First-principles data

## CeB2O4F in Pbca, no. 61
r²SCAN+U results
cell volume per atom: 11.8 Å3/atom

## KTlCu2Br4 in I222
r²SCAN+rVV10 results
potassium 3p occupation number per atom: 6.0
occupied K 3p band center relative to the valence band maximum: -13.50 eV
thallium 6s occupation number per atom: 2.0
occupied Tl 6s band center relative to the valence band maximum: -4.48 eV
thallium 6p occupation number per atom: 0.9
copper 3d occupation number per atom: 9.8

## gallium aluminum phosphide (Ga2AlP3) in Cm, no. 8, neutral P vacancy defect (VP) (site 3 of 6), 36-atom supercell, elemental reference states
MS1 results
remark: doubtful: it includes the strain energy of another functional's geometry
defect formation enthalpy ΔHf: 3.91 eV

## HP3-SiS2, ε_[100] = +1%, uniaxial
r²SCAN results
lowest zone-centre optic mode frequency (negative when imaginary): 123.2 cm^-1

## P-3m1 CaI2(0001) on I-42d CuGaS2(110)
r²SCAN+rVV10 results
W_sep: 0.192 J m-2
shortest film–substrate distance: 3.64 Å
interface dipole: -0.172 eV

## bismuth gold oxide (Bi6AuO12) in R-3, no. 148
r²SCAN results
E_form: -0.97 eV/atom

## As2SnSe5 in P1, no. 1
r²SCAN+D3(BJ) results
lowest zone-centre optic mode frequency (negative when imaginary): 43.51 cm^-1
average high-frequency dielectric constant: 6.858
orientationally averaged refractive index in the long-wavelength limit: 2.619

## zinc tungsten oxide (Zn2WO4) in C2/c, no. 15, for T = 300 K
r²SCAN+U results
median mean free path of heat-carrying phonons: 13 nm
median heat-carrier speed: 2.5 km/s
median relaxation time of heat-carrying phonons: 4.4 ps